Formula; Symmetry; Theory; B0 [GPa]
Ta4TiVO12; Cm; MACE-MPA-0 (machine-learned potential); 185